Computed values

DFT-r2SCAN gives Ag2CoCr2S6 (C2/m) an elastic constant (C44) of 3.5 GPa, an elastic constant (C55) of 4.6 GPa, an elastic constant (C66) of 38.0 GPa, an elastic constant (C15) of 2.9 GPa, an elastic constant (C25) of 3.7 GPa and an elastic constant (C35) of 16.3 GPa.

r²SCAN+rVV10 predicts that C12H8O10P2W2 (P-1) has an elastic constant (C44) of 7.6 GPa, an elastic constant (C55) of 7.0 GPa, an elastic constant (C66) of 4.8 GPa, an elastic constant (C14) of -0.7 GPa, an elastic constant (C15) of -2.2 GPa and an elastic constant (C16) of -0.2 GPa.

r²SCAN+rVV10 gives C6H5N2Cl (P-1) an elastic constant (C24) of 0.7 GPa, an elastic constant (C25) of -0.5 GPa, an elastic constant (C26) of -0.7 GPa, an elastic constant (C34) of 4.9 GPa, an elastic constant (C35) of 3.1 GPa and an elastic constant (C36) of 0.6 GPa.

DFT-r2SCAN gives YHfAu6 (Pmm2) an elastic constant (C44) of 54.0 GPa, an elastic constant (C55) of 30.8 GPa and an elastic constant (C66) of 35.0 GPa.

r²SCAN+rVV10 gives Ta2VS6 (Cm) an elastic constant (C44) of 11.7 GPa, an elastic constant (C55) of 11.8 GPa, an elastic constant (C66) of 65.9 GPa, an elastic constant (C15) of -2.7 GPa, an elastic constant (C25) of 2.7 GPa and an elastic constant (C35) of 0.1 GPa.

DFT-r2SCAN gives Ti3O3N2 (Cmc2_1) an elastic constant (C44) of 92.0 GPa, an elastic constant (C55) of 112 GPa and an elastic constant (C66) of 57.3 GPa.

DFT-r2SCAN predicts that Ag2PdF4 (P2_1/c) has an elastic constant (C46) of 4.1 GPa.

r²SCAN+rVV10 predicts that Cs2AsH (Cmcm) has an elastic constant (C44) of 2.4 GPa, an elastic constant (C55) of 5.2 GPa and an elastic constant (C66) of 2.4 GPa.